DFT results

1. francium potassium phosphide (Fr4KP4) (space group Cm, No. 8): r2SCAN+rVV10 net moment 0.00 μB/formula unit